formula; space group; case; experiment; method; remark; result
Ta7C6Bi2; P-3m1; -; -; r²SCAN; -; "volumetric mass density 13.65 g/cm³; E_compound − E_competing phases 97 meV/atom; E_coh 7.58 eV per atom; DOS(E_F) 0.42 per eV per atom"
cubic CsNbN2; Fd-3m, #227; electron transport; -; r2SCAN + SOC; -; "Seebeck coefficient S at T = 900 K and doping concentration 1e+18 cm⁻³ -614 μV K⁻¹; Seebeck coefficient S at T = 900 K and doping concentration 1e+19 cm⁻³ -417 μV K⁻¹; Seebeck coefficient S at T = 900 K and doping concentration 1e+20 cm⁻³ -232 μV K⁻¹; Seebeck coefficient S at T = 900 K and doping concentration 1e+21 cm⁻³ -115 μV K⁻¹"
Bi(0001) in contact with SrMoO4(001); -; -; -; r2SCAN+rVV10; -; interfacial separation 2.79 Å
tetragonal Ti2Ni2PtCuAl2; P-4m2, #115; -; -; r²SCAN; -; V/N 13.4 Å^3/atom
hexagonal CaGa2P2; P6_3/mmc, #194; -; -; r2SCAN + SOC; The undoped crystal's own electrons and holes change the coefficient by 10 μV/K or more up to 10¹⁸ per cm³ at 600 K and up to 10¹⁹ at 900 K, and the second set's often at heavier doping and lower temperature too. Those values hang on the gap, and on giving electrons and holes the same relaxation time. r2SCAN usually makes a gap too narrow. HSE06 gives these bands a gap of 0.76 eV; "intrinsic a-axis conductivity normalised by the relaxation time τ at room temperature 0.00033 ×10¹⁸ per Ω m s; intrinsic a-axis conductivity normalised by the relaxation time τ at 600 K 0.074 ×10¹⁸ per Ω m s; intrinsic a-axis conductivity normalised by the relaxation time τ at 900 K 0.56 ×10¹⁸ per Ω m s; σ_cc/τ at zero doping and T = 300 K 0.00055 ×10¹⁸ per Ω m s; σ_cc/τ at zero doping and T = 600 K 0.12 ×10¹⁸ per Ω m s; σ_cc/τ at zero doping and T = 900 K 0.89 ×10¹⁸ per Ω m s"
alpha-SnO; P4/nmm; -; Debye temperature 245 K; r2SCAN+rVV10; -; "K/G 1.55; longitudinal wave speed c_L 3.63 km s⁻¹; S-wave velocity V_S 2.14 km s⁻¹; average elastic wave velocity v_m 2.37 km s⁻¹; Debye temperature θ_D 274 K; theoretical minimum κ_L 0.66 W/mK"
rhombohedral HgZn3STe3; R3m, #160; -; -; PET-OMAD-S+D3(BJ) (machine-learned potential); -; "C44 16.42 GPa; Poisson's ratio from the Hill-averaged bulk and shear moduli 0.342; longitudinal sound speed in the polycrystalline material 3.546 km s⁻¹; transverse elastic wave velocity in the polycrystal 1.738 km s⁻¹; Debye characteristic temperature from elastic data 195.6 K"
rhombohedral CsAuZn; R-3m, #166; -; -; r²SCAN; -; magnetization M 0.00 μ_B/atom
CsCl-type TiTc(110); -; -; -; r²SCAN; -; work function φ 4.55 eV
orthorhombic Yb2Au3Al5; Cmc2_1, #36; -; -; r²SCAN; -; "modulus of rigidity (G) 43 GPa; Young's modulus (Y) 112 GPa"
NaYbP2O7; P21/c; -; -; r²SCAN; -; "minimum P–O interatomic distance 1.50 Å; minimum Yb–O interatomic distance 2.14 Å; minimum Na–O interatomic distance 2.44 Å"
monoclinic CaSb2O4; C2/m, #12; -; -; r2SCAN+rVV10; -; "stiffness matrix element C11 49.8 GPa; stiffness matrix element C12 12.5 GPa; stiffness matrix element C13 8.2 GPa; stiffness matrix element C22 155 GPa; stiffness matrix element C23 25.6 GPa; stiffness matrix element C33 50.9 GPa"
tetragonal HfZrPd; P4/nmm, #129; -; -; r²SCAN; metallic, and in good metals electrons carry most of the heat; "K/G 2.54; longitudinal wave speed c_L 4.43 km s⁻¹; S-wave velocity V_S 2.25 km s⁻¹; average elastic wave velocity v_m 2.53 km s⁻¹; Debye temperature θ_D 279 K; theoretical minimum κ_L 0.68 W/mK"
cubic HfMn; Fd-3m, #227; -; -; r²SCAN; -; bulk modulus B 99 GPa
Hf(0001) in contact with polar orthorhombic hafnia-structured HfO2(210); -; -; -; r2SCAN+rVV10; this method failed a lab check: a work of adhesion's change between two substrates; "W_sep 2.08 J/m^2; work of adhesion (capped at twice the metal surface energy) 2.08 J/m^2; contact angle θ 92 °"
amorphous lanthanum-hafnium-oxygen (18.2 at.% La, 18.2 at.% Hf and 63.6 at.% O); -; carbon replacing oxygen; -; HSE; "this method failed its lab check; a learned potential made the glass"; standard deviation of the (+1/-2) charge transition level above the VBM across sites 0.33 eV
trigonal RbAgSnCl6; P-31c, #163; -; -; r2SCAN+rVV10; -; "calculated direct band gap 2.24 eV; calculated electronic band gap E_g with SOC included 2.20 eV"
cubic Mg4Ir7Si6; Im-3m, #229; -; -; r²SCAN; -; "reflectance at 450 nm 41 %; reflectance at 550 nm 43 %; reflectance at 633 nm 41 %; reflectance at 650 nm 41 %"
C3H2AgN3O3; P21/c; -; -; r2SCAN+rVV10; -; "stiffness matrix element C11 34.8 GPa; stiffness matrix element C12 23.0 GPa; stiffness matrix element C13 30.6 GPa; stiffness matrix element C22 96.7 GPa; stiffness matrix element C23 44.0 GPa; stiffness matrix element C33 61.1 GPa"
SrCa3Cu; P21/m; -; -; r²SCAN; -; "strontium electric field gradient (V_zz) -1.52 ×10²¹ V/m²; Sr quadrupolar asymmetry parameter η_Q 0.30; magnitude of the Sr quadrupole coupling constant 11.2 MHz; highest-frequency Sr NQR line 1.86 MHz; copper electric field gradient (V_zz) 2.74 ×10²¹ V/m²; Cu quadrupolar asymmetry parameter η_Q 0.72"
Cd2SnSiP4; I-4; Ga on Sn's site; -; the study of a defect (r2SCAN, against HSE06's band edges); -; energy of formation of the defect with the Fermi energy at the gap centre, in the growth limit that favours it 0.17 eV
tetragonal CaHfBi; P4/nmm, #129; -; -; r2SCAN+rVV10; -; "CIELAB lightness L* 67; CIELAB a* 15; CIELAB b* -6; CIELAB chroma C* 16"
spinel CuFeCr4S8; -; at a temperature of 600 K; -; r²SCAN; -; "median mean free path of heat carriers 58 nm; median phonon group velocity (heat-carrying modes) 3.2 km s⁻¹; median lifetime of heat-carrying phonons 14 ps"
monoclinic ZnGe2Br6; C2/c, #15; -; -; r2SCAN+rVV10; -; "per-atom electron population of the occupied Zn(3d) states 10; occupied Zn 3d band centre relative to the VBM -6.43 eV; per-atom electron population of the occupied Ge(4s) states 1.9; occupied Ge 4s band centre relative to the VBM -6.24 eV; per-atom electron population of the occupied Ge(4p) states 1.7; per-atom electron population of the occupied Br(4p) states 5.4"
orthorhombic CaLuCuSe3; Cmcm, #63; -; -; r2SCAN shifted to the HSE06 gap; -; "calculated blueshift of the absorption onset from the bandgap 0.77 eV; direct optical absorption onset E_onset at 10 μm⁻¹ 3.61 eV; coefficient of direct absorption for 589 nm light 0.00 per μm; ideal PCE at 0.5 μm absorber thickness (direct transitions only) 9.5 %"
NaScZrO4; Pmc21; -; -; r2SCAN shifted to the HSE06 gap; -; "direct optical absorption onset E_onset at 1 μm⁻¹ 5.71 eV; calculated blueshift of the absorption onset from the bandgap 0.24 eV; direct optical absorption onset E_onset at 10 μm⁻¹ 6.32 eV; coefficient of direct absorption for 589 nm light 0.00 per μm; ideal PCE at 0.5 μm absorber thickness (direct transitions only) 0.0 %"
monoclinic AgInSn; C2/m, #12; uniaxial strain ε = +1% along [001]; -; PET-MAD-S 1.6 (machine-learned potential); -; V/N 24.7 Å^3/atom
TaAs2; C2/m; holes; -; r2SCAN + SOC; The undoped crystal's own electrons and holes change the coefficient by 10 μV/K or more up to 10²⁰ per cm³ at 300 K, up to 10²⁰ at 600 K and up to 10²¹ at 900 K, and the second set's often at heavier doping and lower temperature too. Those values, of which some even have their sign reversed, hang on the overlap, and on giving electrons and holes the same relaxation time. r2SCAN can close a real gap. HSE06 gives these bands no gap; "Seebeck coefficient S at room temperature and doping concentration 1e+18 cm⁻³ 2 μV K⁻¹; Seebeck coefficient S at room temperature and doping concentration 1e+19 cm⁻³ 4 μV K⁻¹; Seebeck coefficient S at room temperature and doping concentration 1e+20 cm⁻³ 20 μV K⁻¹; Seebeck coefficient S at room temperature and doping concentration 1e+21 cm⁻³ 30 μV K⁻¹"
tetragonal BaIrSn3(101); I4mm, #107; terminated by Sn over Sn and Ir; -; r²SCAN; -; work function φ 4.36 eV
orthorhombic YTa3O9; Pnma, #62; -; -; r²SCAN; -; "c-axis hole effective mass 2.0 mₑ; m_h* along a 2.4 mₑ; m_h* along b 2.8 mₑ"
Bi2SeS2; R-3m; -; -; HSE; -; calculated band gap 1.35 eV
AgBiO2; C2/m; -; -; r²SCAN; -; effective mass of electrons 0.49 mₑ